{"compound": "α-molybdenum(VI) oxide", "method": "r2SCAN+rVV10", "unit cell volume (16 atoms) [Å³]": 197.8, "volume per atom [Å³]": 12.36}
{"compound": "ordered LaPd2Sn1.5Ge0.5", "space_group": "#115", "method": "r²SCAN", "unit cell volume [Å³]": 220.4, "number of atoms in the cell": 10}